| formula | symmetry | case | method | energy of adsorption Ead of H bound to an anion [eV] |
|---|---|---|---|---|
| V₅O₁₂ | P2₁/c | (010) facet, on: anion | r²SCAN+U | -1.01 |
| CaMoO3 | Pnma | (110) surface | r²SCAN+U | -0.34 |